Calculated properties

r2SCAN+D3(BJ) gives C₁₄H₁₂O₈S₄ (P-1) (uniaxial [100] strain of +1.2%) a d_max from H to its first coordination shell of 1.090 angstrom and an avg. transverse strain εT of -0.593 %.